Simulation summary

PET-MAD-S 1.6 (machine-learned potential) gives Cu2In2Sn in P-3m1 a lowest optical phonon at the zone centre (negative if imaginary) of 69.42 cm⁻¹.
r²SCAN gives Na5ErMo4O16 in I4_1/a (remark: 4f levels left out) an energy above hull of 0.0 meV/atom and a density of 4.22 g/cm³.
r²SCAN gives orthorhombic Y2TiO5 (at 300 K) a cubic forces at classical thermal displacements percent of harmonic of 14, a four phonon percent of heat carrying phonons scattering of 3 and a tunnelling percent of conductivity of 7.
r²SCAN shifted to the HSE06 gap gives Ba2EuAlO5 in P2_1 a refractive index at long wavelengths of 1.83, an electronic permittivity of 3.35, a refractive index at 589 nm of 1.87, a birefringence at long wavelengths of 0.126, a birefringence at 589 nm of 0.165 and a Abbe number of 26.
WC gives HfZrRuCo in F-43m a computed band gap of 0.00 eV.
r²SCAN+rVV10 with HSE06 band edges predicts that a SrF2 (110) [Fm-3m]/BaTiO3 (100) [Amm2] junction, fit 2 has a valence offset (film less substrate) of -2.37 eV and a conduction offset (film less substrate) of 3.19 eV.
r²SCAN gives CdBeSe2 in I-42d a gap slope with pressure of 53.3 meV/GPa, a computed gap slope with log volume of -3.39 eV, a computed least direct gap slope with log volume of -3.39 eV and a hydrostatic bulk modulus of 63.5 GPa.
r²SCAN gives Sr2Ag4InSn3 in P-4m2 a states at Fermi level with spin-orbit coupling of 0.41 per eV per atom.
r²SCAN+rVV10 predicts that Np2O2IBr in P4mm has an effective density of valence states at 300 K of 2.8e+20 per cm³, a distance to the next valence band of its spin of 0.00 eV and a distance to the valence top of the other spin of 2.68 eV.
r²SCAN+U gives RbCoMn2O6 in P-31m (remark: the magnetic order is undecided) a magnetic moment of 0.60 μB/atom.
HSE predicts that a V_Sc[0] center in Sc3GaO in P6_3/mmc (30-atom cell, from the pure elements) (remark: doubtful: it includes the strain energy of another functional's geometry) has a formation energy of 0.84 eV.
r²SCAN gives a random alloy of Lu2Ru0.5Sn1.5O7 in Fd-3m a mixing energy of 5.7 meV/atom, an interaction parameter of 0.168 eV per shared site, a density of 8.55 g/cm³ and a volume above Vegard's law of 0.0 %.